- amorphous Al–O (40 at.% Al and 60 at.% O), interstitial O (O_i): HSE06 (remark: this method missed its lab check; a learned potential made the glass; only 3 of 6 sites gave a value) spread (1σ) across sites of the vertical defect level above E_v for charge -2 to -1 0.02 eV
- BaPuO2N in P4/mmm: r²SCAN valence-band hole effective mass within the ab plane 1.9 m_0, hole effective mass along the c axis 5.4 m_0
- C8H6N6O5 in P-1: r²SCAN+rVV10 elastic tensor component C24 -3.2 GPa, elastic tensor component C25 -1.7 GPa, elastic tensor component C26 3.1 GPa, elastic tensor component C34 2.1 GPa, elastic tensor component C35 1.7 GPa, elastic tensor component C36 2.1 GPa
- SrNiPdSi in P-6m2: r²SCAN ρ 5.884 g/cc, average nearest-neighbour interatomic distance 2.597 Å, unit-cell edge length a 4.143 Å, c-axis lattice parameter 10.66 Å, closest interatomic contact involving palladium 2.456 Å
- Cu2In3 in P-3m1, lattice parameters set to Ni2In3 values: r²SCAN average nearest-neighbour interatomic distance 2.625 Å, average Cu-site bond length (11 nearest neighbors) 2.772 Å
- Zr2InSb3 in P-4m2: r²SCAN mean Bader charge on zirconium atoms 1.43 e, mean Bader charge on indium atoms -0.15 e, mean Bader charge on antimony atoms -0.90 e
- LiGaCl4 in P2_1/c, p-type carriers: HSE06+SOC (remark: The holes are so heavy that they may hop rather than move in bands, which the calculation assumes) thermopower S with 1e+18 carriers/cm³ at 600 K 797 μV/K, thermopower S with 1e+19 carriers/cm³ at 600 K 598 μV/K, thermopower S with 1e+20 carriers/cm³ at 600 K 401 μV/K, thermopower S with 1e+21 carriers/cm³ at 600 K 208 μV/K
- Ba3PdO in C2/c: r²SCAN+rVV10 average Bader volume of Ba 36.2 Å³, average Bader volume of Pd 49.4 Å³, average Bader volume of O 20.0 Å³
- Sc3Hf5 in Pmm2: r²SCAN average volume per atom 23 Å^3/atom
- K2Cu9CdV6O26 in Pm: r²SCAN+U G 21 GPa, Young's modulus 59 GPa
- Mg2CdBr6 in C2/m: HSE06+D3 computed E_g^dir 4.710 eV
- La4Ge2Te in I-42d: r²SCAN mean Bader charge on lanthanum atoms 1.32 e, mean Bader charge on germanium atoms -1.91 e, mean Bader charge on tellurium atoms -1.44 e
- Sc3Cu2Hg4 in P-6: r²SCAN magnetic moment per atom 0.0 μ_B/atom
- Sr2Cu3Ga4Al in P-4m2: r²SCAN formation energy from the elements -0.4 eV atom⁻¹
- YCo2B2 in I4/mmm: r²SCAN incompressibility 155 GPa
- Ru2AlSn in Fm-3m, (1 0 0) slab, terminated by 2 Ru over AlSn: r²SCAN work function φ 4.6 eV
- Ca2Au4Al3Ge in P-4m2: r²SCAN imaginary part of the dielectric constant due to interband transitions at 0.5 eV 75, imaginary part of the dielectric constant due to interband transitions at 0.75 eV 69, imaginary part of the dielectric constant due to interband transitions at 1 eV 43, imaginary part of the dielectric constant due to interband transitions at 1.25 eV 29, imaginary part of the dielectric constant due to interband transitions at 1.5 eV 24, imaginary part of the dielectric constant due to interband transitions at 2 eV 13
- CdBeTe2 in Pna2_1: r²SCAN+rVV10 G 23.9 GPa, Young's modulus 61.9 GPa, negative ratio of transverse to axial strain 0.30, ρ 5.63 g/cc, K 50.6 GPa, universal anisotropy index A^U 0.23
- Ca4AuSn3 in P4/mmm, (0 0 1) slab, terminated by a half layer of Ca over Sn and Ca: r²SCAN work function φ 2.3 eV
- WFe4Al5 in P4/mmm: r²SCAN principal EFG component V_zz at the W site 12.1 ×10²¹ V/m², quadrupole asymmetry parameter for tungsten 0.00
- Cs12Ag5BiAuTa5Te20Se4 in C2, neutral missing Ag atom (v_Ag): r²SCAN change in total supercell magnetisation on introducing a vacancy 0.80 μ_B
- CsGdPo2 in R-3m: r²SCAN+rVV10 energy above the hull (EAH) 0.0 meV/atom, E_coh 3.87 eV atom⁻¹, ρ 6.99 g/cc, formation energy with SOC -1.282 eV atom⁻¹
- ordered BiAs0.5P0.5 in R3m: r²SCAN+rVV10 computed SOC-corrected band gap 0.00 eV
- Y2Pt3Zn in P6_3/mmc: r²SCAN absorption cross section per unit volume of a small sphere in water from 400 to 700 nm 14 μm²/μm³, absorption cross section per unit volume of a small sphere in water from 700 to 1350 nm 5.4 μm²/μm³
- C7H7NO3S in P-1, at 2 GPa: LDA computed E_g^dir 1.496 eV
- Ni4Pd4Pt in I4/mmm: r²SCAN nickel site moment 0.98 μ_B, palladium site moment 0.29 μ_B, platinum site moment 0.40 μ_B
- La2Co2Cl in P-6m2, (0001) surface: r²SCAN surface formation energy 0.4 J/m2
- La2H2TeSe in P-3m1: r²SCAN formation energy from the elements -1.6 eV atom⁻¹
- Sc4Co4Ge7 in I4/mmm: r²SCAN incompressibility 124 GPa
- CrW2Te2Se4 in Pc, T = 300 K: r²SCAN+rVV10 median mean free path Λ of thermal energy carriers 110 nm, thermal-conductivity-weighted median phonon group velocity 2.4 km/s, median lifetime of heat-carrying phonons 41 ps
- Ba3As2O8 in R-3m, lattice parameters set to Ba3Nb2O8 values: HSE06+BSE E_B of the lowest-lying direct exciton 1.035 eV, n(589 nm) with excitonic effects 1.882
- Ti4Be2C5 in P-3m1: r²SCAN ρ 4.41 g/cc, energy relative to competing phases 4 meV/atom, E_coh 6.64 eV atom⁻¹, density of states at the Fermi level 0.11 per eV per atom